Computed values

We ran r²SCAN+rVV10 on non-crystalline N54Si46 (density 2.994 g/cm³) (remark: a learned potential made the glass) and found that its vibrational contribution to the entropy at 300 K is 1.24 k_B per atom and its ZPE is 107 meV per atom.

We ran PET-OMat, harmonic, at constant volume, on a structure that the potential relaxed and DFT didn't on Cr3La [#139] and found that its constant-volume heat capacity CV at 298 K (MLIP, harmonic approximation) is 91.2 J/(mol K).